DFT results

formula & symmetry & method & volume-normalized absorption cross section of a small nanosphere in water (400–700 nm) [μm²/μm³] & volume-normalized absorption cross section of a small nanosphere in water (700–1350 nm) [μm²/μm³] \\
\hline
VFeAl & I4mm & r2SCAN & 11 & 4.9 \\
Zn$_2$Ir$_4$TiMg & #123 & r2SCAN & 11 & 6.6 \\
V15Ru & Pm-3m & r2SCAN & 10 & 5.3 \\
HoAu$_{2}$Si$_{2}$ & I4/mmm, tetragonal & r2SCAN & 13 & 6.1 \\
PaPd6Cu & P4/mmm & r2SCAN & 10 & 4.3 \\
AlIrY & #57 & r2SCAN & 15 & 5.0 \\
SnBa$_2$GeN & #11 & r2SCAN+rVV10 & 15 & 5.0 \\
Ti2CuGa3 & Fmmm & r2SCAN & 12 & 5.6 \\
Zr$_2$Si & #189 & r2SCAN & 15 & 3.6 \\
LaMg4Co & Pmma & r2SCAN & 18 & 5.4 \\
BiTiHfAs & #187 & r2SCAN & 11 & 5.8 \\
CuPt$_2$Mg$_3$Y$_3$ & #189 & r2SCAN & 23 & 6.1 \\
Zn$_2$Pt$_2$RhMgY$_3$ & #38 & r2SCAN & 20 & 5.4 \\
Ga$_3$Sc & #166 & r2SCAN & 9.7 & 3.0 \\
MoNb$_2$TaTi & #11 & r2SCAN & 13 & 4.1 \\
Zn$_3$AuIr$_2$Zr$_3$ & #189 & r2SCAN & 14 & 6.0 \\
AgCoY$_4$ & #216 & r2SCAN & 15 & 4.9 \\
CuNi$_2$V & #123 & r2SCAN & 11 & 4.0 \\
Zn$_4$PdY & #216 & r2SCAN & 16 & 3.4 \\
Co$_3$Ni$_3$Se$_8$ & #166 & r2SCAN & 18 & 5.8 \\
Tl$_7$Hg$_2$ & #164 & r2SCAN & 18 & 2.4 \\
BiSnPd$_6$ & #123 & r2SCAN & 12 & 3.1 \\
PtGa5 & I4/mcm & r2SCAN & 7.0 & 2.3 \\
Ga$_2$PdSr$_2$ & #12 & r2SCAN & 31 & 5.6 \\
Al$_7$Cu$_{16}$Zr$_6$ & #225 & r2SCAN & 18 & 4.8 \\
Bi$_2$YO$_4$Te & #123 & r2SCAN & 4.1 & 18 \\
In$_5$Ni$_2$Ca & #71 & r2SCAN & 14 & 4.4 \\
MnFe3Rh4 & P4/mmm & r2SCAN & 9.7 & 3.9 \\
NbHfTe$_4$ & #164 & r2SCAN+rVV10 & 18 & 5.3 \\
V2FeGa & F-43m & r2SCAN & 9.1 & 2.9 \\
CoGe & #191 & r2SCAN & 18 & 3.2 \\
IrRh$_5$ & #12 & r2SCAN & 6.3 & 1.5 \\